Calculated properties

r2SCAN gives AgZnF3 in Cmcm a mean atoms-in-molecules (AIM) charge on Ag of 0.79 e, a mean atoms-in-molecules (AIM) charge on Zn of 1.52 e and a mean atoms-in-molecules (AIM) charge on F of -0.77 e.
HSE06 gives the V_As defect in BaZn2(AsO4)2 in P21/c an ε(2+/1+) − Ev of 1.84 eV, an Ec − ε(2+/1+) of 3.35 eV, an ε(1+/0) − Ev of 2.46 eV, an Ec − ε(1+/0) of 2.73 eV, an ε(0/1−) − Ev of 2.86 eV and an Ec − ε(0/1−) of 2.33 eV.
r2SCAN+rVV10 with HSE06 band edges predicts that I41md NbP(001) on Pbcn BiVO4(010) (remark: this method failed a lab check: a barrier's change between two metals on one substrate) has a p-type Schottky barrier height of 2.91 eV.
r2SCAN+rVV10 with HSE06 band edges predicts that the Mn_Sb defect in Sb2S3 in C2/m (4i site at (0.25, 0, 0.68), under the growth conditions most favorable for the defect) has an E_form at the VBM (q = -1) of 1.34 eV and an E_form at the VBM (q = -2) of 2.85 eV.
HSE06 predicts that In4AlGaN6 in Pm (+2% uniaxial strain along [100]) has a V/N of 13.9 Å^3/atom.
r2SCAN+rVV10 gives Cs2Ag2BaI6 in C2/m a V/N of 47.5 Å^3/atom.
r2SCAN + SOC predicts that holes in Ba4Bi2O9 in P-1 (remark: The undoped crystal's own electrons and holes change the coefficient by 10 μV/K or more up to 10¹⁸ per cm³ at 900 K, and the second set's often at heavier doping and lower temperature too. Those values hang on the gap, and on giving electrons and holes the same relaxation time. r2SCAN usually makes a gap too narrow; The holes are so heavy that they may hop rather than move in bands, which the calculation assumes) has a (PF/τ)_max (300 K) of 2.8 ×10¹⁰ W/(m K² s).
PBEsol predicts that Sn2Ge2STe3 in R3m (remark: without LO-TO splitting) has a top zone-centre optical mode of 200 1/cm.
r2SCAN with HSE06 band edges predicts that the Li_Mg defect in olivine-type Mg2SiS4 (4c (0.23, 0.25, 0.49)) has a luminescence band width at room temperature for capture of an electron by the defect with charge 0 of 0.42 eV.
r2SCAN+U gives CsAg2CeCl6 in R-3 a Cs 5p orbital occupancy per atom of 6.0, an occupied Cs 5p band centre relative to the VBM of -7.93 eV, an Ag 4d orbital occupancy per atom of 9.9, an occupied Ag 4d band centre relative to the VBM of -2.28 eV, a Ce 5d orbital occupancy per atom of 1.5 and a Ce 4f orbital occupancy per atom of 1.2.
r2SCAN predicts that the (103) surface of PaMn2Ga2 in I4/mmm has a workfunction of 4.15 eV.
r2SCAN+rVV10 predicts that the V_As[0] defect in CuAu-ordered In0.5Al0.5As in P-4m2 (arsenic chemical potential at its upper limit) has a ΔEf without atomic relaxation of 4.23 eV and a variation of the total magnetic moment of 1 Bohr magnetons.